Calculated properties

* SrAu2SiSe4(100) slab [I222], 16.4 Å film: GGA-PBEsol specific surface energy 0.46 J/m^2
* TaN (100)/WSSe monolayer (Se side down) contact: r²SCAN+rVV10 with HSE06 band edges (remark: this method failed a lab check: a barrier's change between two contacts, against spectra) electron Schottky barrier 0.433 eV, hole Schottky barrier 1.50 eV
* Li3GdSb2 [P-3m1]: r²SCAN modulus of the Gd atomic spin moment with SO coupling 7.04 μ_B
* CuCdVO4 [Cmcm]: r²SCAN bulk modulus 116 GPa
* NbVPd2 [P4/mmm]: r²SCAN V NQCC (absolute value) 0.310 MHz, highest-frequency V NQR line 0.066 MHz, Vzz(Pd) 1.23 ×10²¹ V/m², palladium electric field gradient (EFG) asymmetry parameter 0.23, Pd NQCC (absolute value) 19.6 MHz, highest-frequency Pd NQR line 5.82 MHz
* C15H13ClN2O [P21]: r²SCAN+rVV10 shifted to the HSE06 gap refractive index in the long-wavelength limit 1.79, clamped-ion dielectric permittivity ε(∞) 3.21, refractive index at 589 nm 1.85, birefringence in the long-wavelength limit 0.200, birefringence at 589 nm 0.236, reciprocal dispersive power 19
* NiPtTe10 [C2/m], -2% biaxial strain in the (001) plane: r²SCAN density of states within about 0.4 eV of the Fermi energy 0.368 states/eV per atom, strain energy per atom 6.801 meV/atom, average in-plane normal stress (+ tensile, − compressive) -1.931 GPa
* Mg2PtBi [P4/mmm]: r²SCAN shortest Mg–Pt distance 2.74 Å, closest Bi–Bi contact distance 3.25 Å
* Ag2SnSeTe2 [Cmc21]: r²SCAN volume 31.6 Å³ per atom
* BaNi(SeO4)2 [R-3]: r²SCAN+U and HSE06 static dielectric constant 8.0
* RbAsSeO6 [P312]: r²SCAN n-type DOS effective mass 0.67 m₀, NC (300 K) 1.4e+19 cm⁻³, energy separation to the next conduction band 2.06 eV, hole effective mass 10 m₀, effective hole mass for density of states calculations 27 m₀, effective DOS Nv (T = 300 K) 3.5e+21 cm⁻³
* TlAuS2 [I-42d], (103) surface: r²SCAN+rVV10 (remark: perhaps lowered by a distortion) specific surface energy 0.27 J/m^2
* Gd3AlO6 [Cmc21]: Boltzmann equation in r²SCAN (remark: without scattering by spins) ratio of largest to smallest principal lattice thermal conductivity at 300 K from the phonon Boltzmann equation at the r²SCAN level 1.64, κ_lat along the lowest-conductivity axis (T = 300 K, BTE, r²SCAN) 3.63 W/(m·K), lattice thermal conductivity (κxx + κyy + κzz)/3 at 300 K (r2SCAN, BTE) 4.74 W/(m·K)
* SiAsCl [R3m]: r²SCAN+rVV10 basal-plane hole effective mass 0.35 m₀, mh* along c 24 m₀
* Sr2ZnReO6 [I4/m]: r²SCAN solar absorptance αs (opaque) 83 %, light transmittance τv of a 10 nm layer 92 %, avg. Im ε_inter for λ from 800 to 2500 nm 0.88
* C6H8AuCl5N4 [C2/c]: r²SCAN+rVV10 bulk modulus 21 GPa
* Pb3O5 [Cmce]: r²SCAN calculated energy band gap 1.29 eV
* CaMo2O5(SeO3)2 [P-1]: r²SCAN+rVV10 calculated energy band gap 2.75 eV
* Ca2NF [Fd-3m], Mn replacing Ca (Mn_Ca): DD-RSH-CAM (2-/3-) thermodynamic transition level above the valence band edge 3.53 eV, (2-/3-) thermodynamic transition level below the conduction band edge 0.33 eV
* Cs3HgCl5(011) slab [Pnma], outermost layer Cl, subsurface Cl and Hg, from the bulk band edges: HSE surface ionization energy 7.65 eV
* AgIBr2 [C2/m], Cd replacing Ag (Cd_Ag), 1 in 8: HSE calculated electronic gap between occupied and empty levels 0.000 eV
* Sb16Se21S3 [P-1]: r²SCAN+SOC (remark: The undoped crystal's own electrons and holes change the coefficient by 10 μV/K or more up to 10¹⁸ per cm³ at 900 K, and the second set's often at heavier doping and lower temperature too. Those values hang on the gap, and on giving electrons and holes the same relaxation time. r2SCAN usually makes a gap too narrow) Seebeck coefficient along the maximum-conductivity direction at zero doping and T = 600 K -790 μV/K, Seebeck coefficient along the maximum-conductivity direction at zero doping and T = 900 K -561 μV/K, S (undoped, second-best conducting axis, 600 K) 66 μV/K, S (undoped, second-best conducting axis, 900 K) -10 μV/K, thermoelectric power of the undoped crystal along its least conducting principal axis at 600 K -80 μV/K, thermoelectric power of the undoped crystal along its least conducting principal axis at 900 K -182 μV/K
* wurtz-stannite Li2CdSiS4: r²SCAN average Bader volume per Li atom 3.6 Å³, average Bader volume per Cd atom 20.2 Å³, average Bader volume per Si atom 5.7 Å³, average Bader volume per S atom 33.0 Å³
* FrAuSiS3 [C2/m]: r²SCAN+rVV10 specific heat cv at 298 K 0.242 J/(g K)
* KAc(SeO3)2 [R-3]: r²SCAN shifted to the HSE06 gap refractive index in the long-wavelength limit 1.75, clamped-ion dielectric permittivity ε(∞) 3.08, refractive index at 589 nm 1.78, birefringence in the long-wavelength limit 0.135, birefringence at 589 nm 0.145, reciprocal dispersive power 40
* TiRh3Ga2 [P4/mmm]: r²SCAN formation enthalpy -0.79 eV atom⁻¹
* Ba2YO3 [P-3m1]: r²SCAN+rVV10, for its lowest face surface energy γ 0.62 J/m^2, electron work function 2.79 eV
* Ag4Zn3Al [I4/mmm]: r²SCAN average Bader volume per Ag atom 18.4 Å³, average Bader volume per Zn atom 13.5 Å³, average Bader volume per Al atom 11.0 Å³
* BaEuPBr [R3m]: r²SCAN+rVV10 shortest Eu–P distance 2.96 Å, shortest Ba–P distance 3.14 Å, shortest Eu–Br distance 3.26 Å
* Hf4RuZn3 [P4/mmm]: r²SCAN density of states at the Fermi level 0.27 per eV per atom
* C14H20Co3N22O10 [P-1]: r²SCAN+rVV10 energy above the ground-state hull 296 meV/atom, atomisation energy per atom 4.62 eV atom⁻¹, crystallographic density Dx 1.88 g/cm³
* Sn3TeSe5 [R3], -1.5% biaxial strain in the (0001) plane: DD-r²SCANH calculated minimum direct energy gap 1.268 eV